Calculated properties

Compound; Symmetry; Method; Remark; Result
wurtzite aluminum antimonide; P63mc; PBEsol; -; "cell volume 116.6 Å³; number of atoms in the cell 4; volume per atom 29.16 Å³"
CdZnBr4; I41cd; r²SCAN; -; "cell volume 3180 Å³; number of formula units Z 16"
cobalt hexafluorozirconate (CoZrF6); R-3; SevenNet-l3i5 (machine-learned potential); doubtful; "cell volume (hexagonal axes) 409.0 Å³; number of formula units Z 3; volume per atom 17.04 Å³"
hexagonal lanthanum oxysulfide; -; HSEsol; -; "cell volume (Z = 1) 96.05 Å³; volume per atom 19.21 Å³"
Fe2Ni; Fd-3m; PET-OMat-S (machine-learned potential); -; cell volume (24 atoms) 278.8 Å³
ZnPbF6; R-3; LDA; -; "cell volume (hexagonal axes) 300.2 Å³; number of formula units Z 3"
SnGe2C4Si; I-4; HSE06; -; "cell volume 197.0 Å³; number of formula units Z 2"
TiSnS3; P21/c; r²SCAN+rVV10; -; "cell volume 450.6 Å³; number of atoms in the cell 20"
Cs2H2TeSe; P1; SevenNet-0+D3(BJ) (machine-learned potential); -; "cell volume 206.8 Å³; number of atoms in the cell 6"
orthorhombic cadmium tin nitride; -; r²SCAN; -; "cell volume 249.8 Å³; number of atoms in the cell 16"
MnS5F; P1; rVV10; doubtful: a label or description may not fit the structure that was computed; "cell volume 141.4 Å³; number of atoms in the cell 7"
L10 iron palladium; P4/mmm; PBEsol; -; cell volume (Z = 1) 26.55 Å³
W2ReOs2C; P-6m2; r²SCAN; -; "cell volume (6 atoms) 79.80 Å³; volume per atom 13.30 Å³"
Pb2HfTiO6; P4mm; SevenNet-0 (machine-learned potential); -; cell volume (10 atoms) 138.8 Å³
In6PAs4Sb; P3m1; HISS; -; cell volume (12 atoms) 340.4 Å³
HfSnO4; P-4m2; SCAN; -; "cell volume 67.15 Å³; number of atoms in the cell 6"
LuBi3O6; P-1; r²SCAN+U; -; "cell volume 684.4 Å³; number of atoms in the cell 40"
Al3GaSe6; R3; MACE-MPA-0 (machine-learned potential); -; cell volume (hexagonal axes, 30 atoms) 637.1 Å³
CaLa2Se4; I-42d; r²SCAN+rVV10; -; "cell volume 732.2 Å³; number of formula units Z 4; volume per atom 26.15 Å³"
Nb3Mo3AgAl; R3; MACE-MPA-0 (machine-learned potential); -; "cell volume (hexagonal axes) 398.0 Å³; number of formula units Z 3"
LiMgSi3N5; P21; PBE; -; cell volume (20 atoms) 204.2 Å³
C14 ScFe2; P63/mmc; B3LYP; -; "cell volume (12 atoms) 186.8 Å³; volume per atom 15.57 Å³"
KBiHf2O6; C2/m; MACE-MPA-0 (machine-learned potential); -; "cell volume 372.1 Å³; number of formula units Z 2"
Ca2LaInCu2Se6; Pm; PBEsol; -; "cell volume 285.8 Å³; number of formula units Z 1"
Sn4GeSi3; R3m; MS2; -; cell volume (hexagonal axes, 24 atoms) 648.6 Å³
KInClF3; Cmcm; r²SCAN+rVV10; -; "cell volume 507.6 Å³; number of formula units Z 4; volume per atom 21.15 Å³"
Rh2NbGa; Fm-3m; PBE; -; cell volume (Z = 4) 243.7 Å³
MoPd2; Immm; EAM (force field); -; cell volume (6 atoms) 95.06 Å³
Ba3Sn4P6; P21/m; r²SCAN; -; "cell volume 763.4 Å³; number of atoms in the cell 26; volume per atom 29.36 Å³"
Cs3RbBr4; Cmmm; r²SCAN; -; "cell volume 754.0 Å³; number of atoms in the cell 16"
GaAlPSb; P3m1; optB86b-vdW; -; "cell volume 98.71 Å³; number of formula units Z 1"
V2FeB6; R-3m; r²SCAN; -; "cell volume (hexagonal axes) 419.6 Å³; number of atoms in the cell 54"